| Crystal | Space group | Theory | Result |
|---|---|---|---|
| FeB-type titanium monoboride | - | rev-vdW-DF2 | unit cell volume 84.24 Å³; number of atoms in the cell 8 |
| Sr₂La₇Fe₂N₉ | I4/mmm | r2SCAN | cell volume V (Z = 2) 735.2 Å³ |
| AlSbO4 | Cmm2 | HSE06 | cell volume V (Z = 14) 854.3 Å³ |
| CoPd₃Se₄ | P4₂/m | r2SCAN | unit cell volume (Z = 2) 311.8 Å³ |
| cadmium selenide (CdSe) | R3m | r2SCAN0 | unit cell volume (hexagonal axes) 513.3 Å³; number of atoms in the cell 18 |
| full-Heusler Co₂MnGe | - | r2SCAN | cell volume (Z = 4) 183.8 Å³ |
| GdSmNi₄B₄ | P4/mmm | PBE+U | unit cell volume 123.6 Å³; number of atoms in the cell 10; volume per atom 12.36 Å³ |
| LiSnAsTe | Pmn21 | PBEsol | unit cell volume 230.2 Å³; number of formula units Z 2; volume per atom 28.77 Å³ |